Computed values

Within PBEsol+DMFT, intermetallic ScRuAl<sub>5</sub> (P4/mmm, #123) is found to have a Sommerfeld coefficient γ of 6.118 mJ/(mol K²).
Within PBEsol+DMFT, the (110) face of intermetallic TiNb<sub>2</sub>Mn<sub>3</sub> (P4/mmm, #123) (thickness t = 4.2 Å) is found to have a Sommerfeld coefficient γ of 57.594 mJ/(mol K²).
manganese cobalt silicide (Mn<sub>2</sub>CoSi<sub>3</sub>) (Cmmm, #65) was studied in PBEsol+DMFT (remark: not the ground state), where its Sommerfeld coefficient γ equals 42.786 mJ/(mol K²).
Within PBEsol+DMFT, Ta3Mn8Zn (P3m1) is found to have a Sommerfeld coefficient γ of 39.31 mJ/(mol K²).
intermetallic TaNb<sub>2</sub> (Fd-3m, #227) was studied in PBEsol+DMFT, where its Sommerfeld coefficient γ equals 5.985 mJ/(mol K²).
Within PBEsol+DMFT, intermetallic ZrTiIr (Imma, #74) is found to have a Sommerfeld coefficient γ of 6.120 mJ/(mol K²).
intermetallic Rh<sub>2</sub>ZnAl (Fm-3m, #225) (uniaxially strained by -1% along [001]) was studied in PBEsol+DMFT, where its Sommerfeld coefficient γ equals 2.828 mJ/(mol K²).
intermetallic Sc<sub>2</sub>V<sub>3</sub>Rh (R-3m, #166) was studied in PBEsol+DMFT, where its Sommerfeld coefficient γ equals 31.584 mJ/(mol K²).
Within PBEsol+DMFT, SrCr2C2 (I4/mmm) (+0.5% biaxial strain in the (001) plane) is found to have a Sommerfeld coefficient γ of 20.730 mJ/(mol K²).
Within PBEsol+DMFT, intermetallic WTaCo<sub>8</sub>Al<sub>2</sub> (P3m1, #156) is found to have a Sommerfeld coefficient γ of 67.24 mJ/(mol K²).
Within PBEsol+DMFT, intermetallic Hf<sub>2</sub>MnRh (P4/mmm, #123) is found to have a Sommerfeld coefficient γ of 2.604 mJ/(mol K²).
Mo<sub>2</sub>WSi<sub>3</sub>C<sub>6</sub> (P3m1, #156) was studied in PBEsol+DMFT, where its Sommerfeld coefficient γ equals 10.36 mJ/(mol K²).